YNiGa in Pnma | r2SCAN meta-GGA | ρ 6.75 g/cc | E_compound − E_competing phases -27 meV per atom | cohesive energy of the solid 4.53 eV/atom | DOS at the Fermi level 0.60 per eV per atom
CoAgSnGe2 in I4/mmm | r2SCAN meta-GGA | ρ 7.90 g/cc | E_compound − E_competing phases 222 meV per atom | cohesive energy of the solid 3.54 eV/atom | DOS at the Fermi level 0.45 per eV per atom
glassy Te0.414Ge0.31Se0.276 | a learned potential | mass density 4.815 g/cc | number density 29.850 atoms/nm³ | mean number of nearest neighbours per atom 2.671
AcAgCdSb2 in P3m1 | r2SCAN+rVV10 | ρ 7.70 g/cc | E_compound − E_competing phases 46 meV per atom | cohesive energy of the solid 3.42 eV/atom
Bi4Ni2O9 in Pna2_1 | r2SCAN+U | ρ 9.18 g/cc
Sr4MnN4 in P-1 | r2SCAN meta-GGA | ρ 4.45 g/cc
Y2Rh4GaB3C2 in Amm2 | r2SCAN meta-GGA | ρ 7.402 g/cc | nearest-neighbor distance averaged over all atoms 1.936 Å | cell parameter a 5.493 Å | b lattice parameter 5.420 Å | lattice parameter c 10.79 Å | average nearest-neighbor distance for boron atoms 1.498 Å
glassy Si0.72Ge0.28O2 | r2SCAN+rVV10 (remark: a learned potential made the glass) | mass density 2.692 g/cc | modulus of elasticity in tension 65.829 GPa | mean coordination of the cations 4.010 | average nearest-neighbor bond length 1.657 Å | ΔE_f -2.623 eV/atom
Gd2O3 (gadolinium sesquioxide) in P6_3mc | r2SCAN meta-GGA | ρ 8.42 g/cc | E_compound − E_competing phases 105 meV per atom | cohesive energy of the solid 6.93 eV/atom [lab value: Gd2O3 (phase not stated): density = 7.41 g/cm³ (theoretical (fully dense))]
CaTiTa3V2Co2Ru4Sb7 in R3m | r2SCAN meta-GGA | ρ 8.89 g/cc | E_compound − E_competing phases 40 meV per atom | cohesive energy of the solid 5.09 eV/atom | DOS at the Fermi level 0.00 per eV per atom
Co4Ga3Al in I4/mmm | r2SCAN meta-GGA | ρ 8.47 g/cc | E_compound − E_competing phases 0 meV per atom | cohesive energy of the solid 4.15 eV/atom | DOS at the Fermi level 0.30 per eV per atom
glassy Te0.58Se0.26As0.16 | r2SCAN+rVV10 (remark: a learned potential made the glass) | mass density 5.28 g/cc